Computed values

Pd₂GeO₆ (C2/m), isolated sheet, 3 ML | r2SCAN+D3(BJ)-ATM | cleavage energy E_cl 0.31 J m⁻²
YPSe2S2 (P-1) | r2SCAN+rVV10 | convex hull distance ΔE_hull 22 meV/atom | E_coh 4.33 eV per atom | calculated density 3.66 g/cm3
KCmGeS₄ (P2₁) | r2SCAN+rVV10 | convex hull distance ΔE_hull 0.0 meV/atom | E_coh 4.48 eV per atom | calculated density 4.56 g/cm3 | M_tot 0.00 μB per formula unit | formation energy per atom including spin-orbit coupling -1.412 eV per atom
Bi₂NiO₆ (P4₂/mnm) | r2SCAN+U, without spin-orbit coupling, averaged at 300 K, over all directions | ⟨m_h*⟩ 8.14 m0
AlVO₃ (P1̄) | r2SCAN+U | modulus of rigidity 115 GPa | elastic modulus (E) 297 GPa | ν 0.29 | calculated density 4.48 g/cm3 | B 239 GPa | universal elastic anisotropy index 0.17
kermesite (antimony oxysulfide) (P1̄) | r2SCAN+rVV10 | rms displacement of S along the a axis at 298 K 0.123 Å | rms displacement u_rms of S along [010] at T = 298 K 0.110 Å | r.m.s. amplitude of thermal vibration of S along the c-axis at T = 298 K 0.121 Å
Ag₃Sn₂Si₃P₆ (I4̄3m) | r2SCAN | valence-band separation E_v1 − E_v2 1.16 eV
Ti₂CrIr₂AuAl₂ (P4̄m2) | r2SCAN+SOC | Ti orbital moment for magnetization along the c axis -0.007 μ_B | Au orbital moment for magnetization along the c axis 0.009 μ_B | orbital moment μ_L of Ti for spins parallel to the a axis -0.003 μ_B
InGa3AlSb5 (R3m), +2% biaxial strain in the (0001) plane, other dimensions held | PBEsol (remark: without LO-TO splitting) | highest Γ-point phonon frequency 304 1/cm
ZrTi₂Pt₃Si₃ (P3m1) | HSE06 | computed direct gap E_g,dir 2.214 eV
ordered Mg₀.₅Zn₀.₅Mn₂S₄ (I4̄m2) | r2SCAN | 3d-projected local density of states at the Fermi level per eV per zinc atom 0.008 | 3d-projected local density of states at the Fermi level per eV per manganese atom 0.36 | 3p-projected local density of states at the Fermi level per eV per sulfur atom 0.28
Cu3PSe4 (Pmn21), interstitial Li, in the growth that favours it most | r2SCAN with HSE06 band edges (remark: further charges may be stable) | defect formation energy of the +1 charge state for E_F at the valence band edge 0.59 eV
PbTiO₃(100) (P4mm)/CdZnTe₂(001) (P4̄m2) [zincblende (100)] interface | r2SCAN+rVV10 | work of separation 0.63 J m⁻² | shortest interatomic distance across the interface 1.99 Å | interface dipole -0.92 eV
MgRuZn (Imma) | r2SCAN | mean density of states in a window of roughly ±0.2 eV centred on E_F 0.448 states/eV per atom | direction-averaged Drude plasma frequency 5.236 eV | (ρλ)_avg over directions 11.57 10⁻¹⁶ Ω m²
K₃AuS₂ (R3̄c) | HSE06 | computed min. direct gap 3.65 eV | computed band gap with SOC 3.51 eV | computed smallest direct gap including spin–orbit coupling (SOC) 3.56 eV
CoRu₃Ga₄ (P4/mmm) | r2SCAN (remark: With all its spins parallel, the crystal lies 14 meV per spin above this order in r2SCAN, which is far less than in the model. So its spins don't follow the model, and none of these values can be relied on) | site-averaged Co spin moment m_s in atom-centred spheres 0.90 μ_B
CoNiPd₃ (P2₁/m) | r2SCAN+SOC | Co orbital magnetic moment (spin quantization axis along b) 0.082 μ_B | Ni orbital magnetic moment (spin quantization axis along b) 0.068 μ_B
chalcopyrite Ga₀.₅Al₀.₅P, self-trapped electron polaron | r2SCAN (remark: no self-trapped carrier was found) | self-trapping energy 0.00 eV
Sc2Cr2CSi2 (C2/m) | r2SCAN | mean density of states in a window of roughly ±0.2 eV centred on E_F 0.331 states/eV per atom
ordered CaIrGa₀.₅Al₁.₅ (Cm) | r2SCAN | CIE L* 78 | CIELAB a* 6 | yellowness (b*) 10 | CIE 1976 a,b chroma 12
KCrMo2O8 (P-3m1) | HSE06 | computed min. direct gap 4.36 eV
ZrO₂(101) (P4₂/nmc)/InSe(0001) (R3m) interface | r2SCAN+rVV10 | work of separation 0.348 J m⁻² | shortest interatomic distance across the interface 3.09 Å | interface dipole 0.313 eV
Sm2Sn2O7 (Fd-3m) | r2SCAN | K/μ 1.87 | v_l 6.54 km/s | shear sound velocity 3.65 km/s | average speed of sound 4.06 km/s | Debye temperature θ_D 511 K | κ_L,min 1.4 W/mK
HgPu(PO₄)₂ (C2/m) | r2SCAN+U | Pu spin moment magnitude (with SOC) 3.40 μ_B | total spin magnetic moment with spin-orbit coupling 3.86 μB per formula unit